Ge2 Y1 [Cmcm, #63]; MACE-MPA-0 (machine-learned potential); unit cell volume (Z = 4) 261.0 Å³
Mo3 Rb1 Te3 [P63/m, #176]; r²SCAN+rVV10; conventional cell volume (Z = 2) 386.4 Å³; volume per atom 27.60 Å³
Cs3CaSn2Br9 [P-3c1]; r²SCAN+rVV10; unit cell volume (30 atoms) 1128 Å³
Al4 Cd1 P4 S1 [R3m, #160]; DFT-r2SCAN; volume of the conventional unit cell (hexagonal axes, 30 atoms) 638.1 Å³; volume per atom 21.27 Å³
InB5N4P2 [P-6m2]; r²SCAN+rVV10; cell volume V (12 atoms) 167.1 Å³; volume per atom 13.92 Å³
SrMgAg2In2 [P-3m1]; r²SCAN+SOC; cell volume V 149.1 Å³; number of atoms in the cell 6; volume per atom 24.85 Å³
Br1 F1 Pu1 [P4/nmm, #129]; r²SCAN+U; unit cell volume 130.0 Å³; number of formula units Z 2
Au2 In1 [P63/mmc, #194]; DFT-r2SCAN; cell volume V (6 atoms) 114.6 Å³; volume per atom 19.10 Å³
O1 Ti1 Zr3 [Pm-3m, #221]; DFT-r2SCAN; unit cell volume 89.70 Å³; number of atoms in the cell 5
La2 P1 Pt3 [R-3m, #166]; DFT-r2SCAN; cell volume V (hexagonal axes) 349.4 Å³; number of atoms in the cell 18; volume per atom 19.41 Å³
Pt2 S3 Se3 Sn1 [P3m1, #156]; vdW-DF-C09; unit cell volume 186.8 Å³; number of formula units Z 1
ScSn2 [Cmcm]; r²SCAN+D3(BJ); volume of the unit cell (Z = 4) 277.3 Å³; volume per atom 23.11 Å³
Co1 Ga6 Ni2 [P-3m1, #164]; DFT-r2SCAN; volume of the unit cell (Z = 1) 133.1 Å³
La5 N1 O2 S4 [P21/m, #11]; HSE06+D3; volume of the conventional unit cell 550.3 Å³; number of formula units Z 2
Cd1 Ga1 Li1 Zn2 [I-4m2, #119]; HISS (remark: doubtful: it relaxed to a cell whose proportions differ from the given one's by over 8%); unit cell volume 197.6 Å³; number of formula units Z 2
SrMgAlSn2 [I-4m2]; DFT-r2SCAN; volume of the unit cell 271.0 Å³; number of atoms in the cell 10; volume per atom 27.10 Å³